| formula | symmetry | method | result |
|---|---|---|---|
| tetragonal YGe$_3$ | I4/mmm, No. 139 | HISS | volume of the conventional unit cell (Z = 8) 631.6 Å³ |
| TlAlSSe | Pm | PET-MAD-S 1.6+D3(BJ) (machine-learned potential) | unit cell volume (8 atoms) 210.4 Å³ |
| rhombohedral Tl$_3$Pd$_4$ | R-3, No. 148 | HSE06 | conventional cell volume (hexagonal axes) 786.4 Å³; number of atoms in the cell 42; volume per atom 18.72 Å³ |
| rock salt copper monoxide | - | PBE | cell volume (Z = 4) 76.59 Å³; volume per atom 9.573 Å³ |
| GaAlAsSb | Pmm2 | PBE | conventional cell volume 107.2 Å³; number of formula units Z 1 |
| CoPt3Ni2 | C2/m | PBEsol | unit cell volume 156.3 Å³; number of formula units Z 2 |
| NbAu3 | P4/mmm | PET-MAD-S 1.6 (machine-learned potential) | volume of the conventional unit cell 71.16 Å³; number of atoms in the cell 4; volume per atom 17.79 Å³ |
| orthorhombic thorium ditelluride (ThTe$_2$) | Pnma, No. 62 | SevenNet-0 (machine-learned potential) | unit-cell volume 375.4 Å³; number of formula units Z 4 |
| tetragonal Al$_4$Ag | I4/mmm, No. 139 | EAM (force field) | cell volume (10 atoms) 166.4 Å³ |
| monoclinic VKSe$_2$O$_8$ | C2/m, No. 12 | PBEsol | unit cell volume (Z = 2) 360.5 Å³ |
| tetragonal MgPbSe$_2$ | P4/mmm, No. 123 | PBEsol | unit-cell volume (4 atoms) 99.80 Å³ |
| monoclinic TlKRb$_2$I$_4$ | P2/m, No. 10 | r²SCAN+rVV10+SOC | volume of the conventional unit cell (Z = 1) 363.6 Å³; volume per atom 45.44 Å³ |